Computed values

Task: estimate the DFT-r2SCAN result for ScMgGe (space group P-62m).
Answer: formation energy -0.6 eV atom⁻¹